First-principles data

- tin(IV) hydride in C2/c, (1 1 1) facet: r2SCAN+rVV10 surface energy 0.1 J/m²
- TiW4C5 in P-6m2, (10-10) surface: r²SCAN surface energy 3.5 J/m²
- CaNiIn2 in Cmcm, (0 0 1) facet, 7.5 Å slab: MACE-MPA-0 (machine-learned potential) surface energy 0.9 J/m²
- CaY2BeO5 in Pna21, (001) surface: r²SCAN (remark: may be polar) surface energy 1.6 J/m²
- K2Pd3Te4 in Fmmm, (0 0 1) facet, 6.7 Å slab: HSE surface energy 0.1 J/m²
- RuSb in Pnma, (0 1 1) facet: r²SCAN surface energy 1.3 J/m²
- NdPaC2 in R-3m, (10-17) facet: r²SCAN surface energy 1.3 J/m²
- Pd2NiF8 in C2/m, (1 0 0) facet, 8.9 Å slab: HSE (remark: not the ground state; doubtful: it includes the strain energy of another functional's geometry) surface energy 0.8 J/m²
- Hf3Sn in I4/mmm, (114) surface: r²SCAN surface energy 1.8 J/m²
- NiPt in Pmma, (101) surface: r²SCAN surface energy 2.0 J/m²
- CdGaSnSb3 in Imm2, (0 1 1) facet: r2SCAN+rVV10 surface energy 0.6 J/m²
- Ba2TiNbO6 in Fm-3m, (210) surface: r²SCAN surface energy 1.3 J/m²